CoPt₂Si₆ (Immm, no. 71) was studied in DFT (PBE), where its unit-cell volume equals 271.4 Å³ and its number of formula units Z equals 2.